Simulation summary

| formula | space group | method | remark | result |
|---|---|---|---|---|
| SrAu₂P₄ | Fddd | r²SCAN + spin-orbit coupling | The undoped crystal's own electrons and holes change the coefficient by 10 μV/K or more up to 10¹⁸ per cm³ at 300 K, up to 10¹⁹ at 600 K and up to 10²⁰ at 900 K, and the second set's often at heavier doping and lower temperature too. Those values hang on the gap, and on giving electrons and holes the same relaxation time. r2SCAN usually makes a gap too narrow. HSE06 gives these bands a gap of 0.45 eV | undoped Seebeck coefficient (a, 300 K) 157 μV/K; undoped Seebeck coefficient (a, 600 K) 119 μV/K; undoped Seebeck coefficient (a, 900 K) 102 μV/K; undoped Seebeck coefficient (b, 300 K) 156 μV/K; undoped Seebeck coefficient (b, 600 K) 73 μV/K; undoped Seebeck coefficient (b, 900 K) 53 μV/K |
| CdZn₂O₃ | Cc | r²SCAN + spin-orbit coupling | The undoped crystal's own electrons and holes change the coefficient by 10 μV/K or more up to 10¹⁸ per cm³ at 600 K and up to 10¹⁹ at 900 K, and the second set's often at heavier doping and lower temperature too. Those values, of which some even have their sign reversed, hang on the gap, and on giving electrons and holes the same relaxation time. r2SCAN usually makes a gap too narrow. HSE06 gives these bands a gap of 1.72 eV | undoped Seebeck coefficient (third, 300 K) -826 μV/K; undoped Seebeck coefficient (third, 600 K) -373 μV/K; undoped Seebeck coefficient (third, 900 K) -238 μV/K |
| HgZnTe₂ | Pmn2₁ | r²SCAN + spin-orbit coupling | The undoped crystal's own electrons and holes change the coefficient by 10 μV/K or more up to 10¹⁸ per cm³ at 600 K and up to 10¹⁹ at 900 K, and the second set's often at heavier doping and lower temperature too. Those values, of which some even have their sign reversed, hang on the gap, and on giving electrons and holes the same relaxation time. r2SCAN usually makes a gap too narrow. HSE06 gives these bands a gap of 0.72 eV | undoped Seebeck coefficient (300 K) -376 μV/K; undoped Seebeck coefficient (600 K) -228 μV/K; undoped Seebeck coefficient (900 K) -167 μV/K |
| MgPt3O6 | Cmmm | r²SCAN + spin-orbit coupling | The undoped crystal's own electrons and holes change the coefficient by 10 μV/K or more up to 10¹⁹ per cm³ at 600 K and up to 10²⁰ at 900 K, and the second set's often at heavier doping and lower temperature too. Those values hang on the gap, and on giving electrons and holes the same relaxation time. r2SCAN usually makes a gap too narrow. HSE06 gives these bands a gap of 1.21 eV | undoped Seebeck coefficient (c, 300 K) 805 μV/K; undoped Seebeck coefficient (c, 600 K) 417 μV/K; undoped Seebeck coefficient (c, 900 K) 286 μV/K |